Crystal; Space group; System; Theory; Remark; Result
In2GaBBi2Sb2; Pmm2; -; r2SCAN meta-GGA; -; wavenumber of the lowest-lying optical phonon at the Brillouin zone centre (negative if imaginary) 34.46 cm⁻¹
zincblende AlSb; -; -2.4% biaxial strain in the (001) plane; HSE06 hybrid DFT; -; wavenumber of the lowest-lying optical phonon at the Brillouin zone centre (negative if imaginary) 327.4 cm⁻¹
hexagonal Ni2GeSb; P-6m2, hexagonal; -; HSE06 hybrid DFT; -; wavenumber of the lowest-lying optical phonon at the Brillouin zone centre (negative if imaginary) 151.0 cm⁻¹
cubic CuPtScMg; F-43m, cubic; -; DFT-LDA; -; wavenumber of the lowest-lying optical phonon at the Brillouin zone centre (negative if imaginary) 95.69 cm⁻¹
CsLiCu2Br4; I222; +1% uniaxial strain along [100]; r2SCAN meta-GGA; -; "wavenumber of the lowest-lying optical phonon at the Brillouin zone centre (negative if imaginary) 15.35 cm⁻¹; average electronic part of the relative permittivity 3.011; directionally averaged long-wavelength refractive index 1.735"
monoclinic CaC2N2Se2; C2/c, monoclinic; -; r2SCAN meta-GGA; -; "wavenumber of the lowest-lying optical phonon at the Brillouin zone centre (negative if imaginary) 51.09 cm⁻¹; average electronic part of the relative permittivity 3.781; directionally averaged long-wavelength refractive index 1.945"
tetragonal Pd3NiNb4Ta4; I4mm, tetragonal; at 6 GPa; DFT (PBEsol); -; wavenumber of the lowest-lying optical phonon at the Brillouin zone centre (negative if imaginary) 57.55 cm⁻¹
orthorhombic YGe3; Cmcm, orthorhombic; +2.4% biaxial strain in the (010) plane; MACE-MPA-0 (machine-learned potential); -; wavenumber of the lowest-lying optical phonon at the Brillouin zone centre (negative if imaginary) -57.94 cm⁻¹
orthorhombic PbTa5; Cmmm, orthorhombic; -; HSE06 hybrid DFT; -; wavenumber of the lowest-lying optical phonon at the Brillouin zone centre (negative if imaginary) 65.39 cm⁻¹
orthorhombic GaCo2Y2; Immm, orthorhombic; -; r2SCAN meta-GGA; -; wavenumber of the lowest-lying optical phonon at the Brillouin zone centre (negative if imaginary) 120.0 cm⁻¹
FePdAl2; P4/mmm; -; HSE06 hybrid DFT; -; wavenumber of the lowest-lying optical phonon at the Brillouin zone centre (negative if imaginary) 148.0 cm⁻¹
scheelite WCaO4; -; -; r2SCAN meta-GGA; -; wavenumber of the lowest-lying optical phonon at the Brillouin zone centre (negative if imaginary) 84.80 cm⁻¹
tetragonal FeCrV4; P4/mmm, tetragonal; -; r2SCAN meta-GGA; -; wavenumber of the lowest-lying optical phonon at the Brillouin zone centre (negative if imaginary) 113.9 cm⁻¹
hexagonal AgCN; P6mm, hexagonal; -; optB86b-vdW; doubtful: it relaxed to a cell whose proportions differ from the given one's by over 8%; wavenumber of the lowest-lying optical phonon at the Brillouin zone centre (negative if imaginary) 158.7 cm⁻¹
tetragonal MnLa3Sb; P4mm, tetragonal; -; HSE06 hybrid DFT; -; wavenumber of the lowest-lying optical phonon at the Brillouin zone centre (negative if imaginary) -131.5 cm⁻¹
SrYCuS3; Cmcm; -; DFT (PBEsol); -; "wavenumber of the lowest-lying optical phonon at the Brillouin zone centre (negative if imaginary) 59.75 cm⁻¹; average electronic part of the relative permittivity 6.947; directionally averaged long-wavelength refractive index 2.636"
orthorhombic Co2BaO3; Cmmm, orthorhombic; -; PET-OMat-S (machine-learned potential); -; wavenumber of the lowest-lying optical phonon at the Brillouin zone centre (negative if imaginary) 53.13 cm⁻¹
rhombohedral HgCd3Sb4As4; R3m, rhombohedral; +1.5% biaxial strain in the (0001) plane; DFT (PBEsol); -; wavenumber of the lowest-lying optical phonon at the Brillouin zone centre (negative if imaginary) 30.91 cm⁻¹
monoclinic AuRhTi; C2/c, monoclinic; on the lattice of TiRhCu; HSE06 hybrid DFT; -; wavenumber of the lowest-lying optical phonon at the Brillouin zone centre (negative if imaginary) 79.33 cm⁻¹
cubic AlNbTaTi; F-43m, cubic; -; DFT-LDA; -; wavenumber of the lowest-lying optical phonon at the Brillouin zone centre (negative if imaginary) 138.3 cm⁻¹
CaCo2SiGe; I4mm; -; DFT (PBEsol); -; "wavenumber of the lowest-lying optical phonon at the Brillouin zone centre (negative if imaginary) 181.6 cm⁻¹; phonon-induced electrical resistivity parallel to the basal plane at 300 K 15.87 μΩ cm; phonon-limited resistivity along the c axis at 300 K 9.338 μΩ cm; electron-phonon coupling parameter 0.173; mean free path of electrons at 300 K 12.99 nm"
A15 V3Pt; Pm-3n; +1.5% uniaxial strain along [110], other dimensions held; MEAM (force field); -; wavenumber of the lowest-lying optical phonon at the Brillouin zone centre (negative if imaginary) 99.45 cm⁻¹
orthorhombic W2Ni2TiHf; Imm2, orthorhombic; -; HSE03; -; wavenumber of the lowest-lying optical phonon at the Brillouin zone centre (negative if imaginary) 36.23 cm⁻¹
cubic OsNbP; F-43m, cubic; -; HSE12; -; wavenumber of the lowest-lying optical phonon at the Brillouin zone centre (negative if imaginary) 246.9 cm⁻¹
trigonal Zn2AgAu2Ca; P-3m1, trigonal; -1% biaxial strain in the (0001) plane; DFT (PBEsol); -; wavenumber of the lowest-lying optical phonon at the Brillouin zone centre (negative if imaginary) 61.10 cm⁻¹
tetragonal InRhHf4; P4/mmm, tetragonal; -; PET-MAD-S 1.6 (machine-learned potential); -; wavenumber of the lowest-lying optical phonon at the Brillouin zone centre (negative if imaginary) 58.40 cm⁻¹
trigonal Pt2Hf3SSe9; P3m1, trigonal; -0.5% uniaxial strain along [1-100]; rVV10; -; wavenumber of the lowest-lying optical phonon at the Brillouin zone centre (negative if imaginary) 12.74 cm⁻¹
hexagonal Co3Mo; P6_3/mmc, hexagonal; on the lattice of MoRh3; HSE06 hybrid DFT; doubtful; wavenumber of the lowest-lying optical phonon at the Brillouin zone centre (negative if imaginary) -587.6 cm⁻¹
orthorhombic Pt5V; Cmmm, orthorhombic; -; DFT (PBEsol); -; wavenumber of the lowest-lying optical phonon at the Brillouin zone centre (negative if imaginary) 97.49 cm⁻¹
tetragonal AlCo2FeC; P4/mmm, tetragonal; +1% biaxial strain in the (100) plane; MACE-MPA-0 (machine-learned potential); -; wavenumber of the lowest-lying optical phonon at the Brillouin zone centre (negative if imaginary) 115.0 cm⁻¹
monoclinic SnSi3; Cm, monoclinic; on the lattice of GeSi3; r2SCAN meta-GGA; -; wavenumber of the lowest-lying optical phonon at the Brillouin zone centre (negative if imaginary) 43.15 cm⁻¹
tetragonal Co3Ni2Pt; P4/mmm, tetragonal; on the lattice of PtNi2Al3; r2SCAN meta-GGA; -; wavenumber of the lowest-lying optical phonon at the Brillouin zone centre (negative if imaginary) 86.28 cm⁻¹